Formula, Symmetry, Theory, Bulk modulus [GPa]
TaPtZn, P-62m, r2SCAN meta-GGA, 218